Q: What does DFT-r2SCAN give for CoCrB8 (P2/m, monoclinic)?
A: The density is 4.51 g/cm³, the energy above competing phases is 33 meV/atom, the cohesive energy is 5.93 eV/atom and the states at Fermi level is 0.14 per eV per atom.

Q: What does DFT-PBE give for aragonite calcium carbonate?
A: The density is 2.85 g/cm³, the energy above competing phases is 23 meV/atom and the cohesive energy is 6.08 eV/atom.
As measured, it has a density of 2.93 g/cm³ (aragonite, specific gravity). As measured, CaCO3 (R-3c) has a cohesive energy of 5.916 eV per atom.

Q: What does DFT-r2SCAN give for Na2N2O5 (C2, monoclinic)?
A: The density is 2.28 g/cm³, the energy above competing phases is 39 meV/atom and the cohesive energy is 3.83 eV/atom.

Q: What does DFT-PBEsol give for Si7Ge (P-43m, cubic)?
A: The density is 2.750 g/cm³, the mean distance to the nearest neighbour is 2.359 Å, the lattice constant a is 5.458 Å, the mean distance from Ge to its 4 nearest neighbours is 2.388 Å and the mean distance from Si to its 4 nearest neighbours is 2.360 Å.

Q: What does DFT-r2SCAN give for CuB4AsS3 (Pm, monoclinic)?
A: The density is 3.46 g/cm³ and the cohesive energy is 4.69 eV/atom.

Task: estimate the DFT-r2SCAN result for lutetium oxysulfide (P-3m1, trigonal).
Answer: density 8.87 g/cm³, energy above competing phases -96 meV/atom and cohesive energy 6.87 eV/atom
In the lab, Lu2O2S (P-3m1) shows a density of 8.9 g/cm³.

Task: estimate the r²SCAN+rVV10 result for Co5Se4I2 (P-3m1, trigonal).
Answer: density 6.86 g/cm³, energy above competing phases 74 meV/atom, cohesive energy 3.73 eV/atom and states at Fermi level 0.41 per eV per atom

Task: estimate the r²SCAN+rVV10 result for Cs2Hg3Se4 (Ibam).
Answer: density 6.81 g/cm³ and cohesive energy 2.38 eV/atom
Measurements on it find a density of 6.83 g/cm³ (orthorhombic, X-ray density).